DFT results

MgCaRaAs2 (#36) by TASK → excess of the minimum direct energy gap over Eg (DFT, TASK functional) 0.11 eV